Simulation summary

Within phonons alone in r²SCAN, at 300 K, La₃TlN in Pm3̄m is found to have a mean free path of electrons at 300 K of 6.5 nm.
Within phonons alone in PBEsol, at 300 K, KBi₂ in Fd3̄m is found to have a mean free path of electrons at 300 K of 5.5 nm.